First-principles data

Calculations on tetragonal SrVRh₂ (P4/mmm, no. 123) with DFT (r2SCAN) yield a magnon bandwidth of 124 meV.
Calculations on cubic Ba₂TiIrO₆ (Fm3̄m, no. 225) with DFT (r2SCAN) yield a magnon bandwidth of 253 meV.
With DFT (r2SCAN), we obtain for tetragonal HfTiZnIn (P4mm, no. 99) a magnon bandwidth of 314 meV.
Calculations on tetragonal Ni₅SnTe₂ (I4/mmm, no. 139) with DFT (r2SCAN) yield a magnon bandwidth of 243 meV.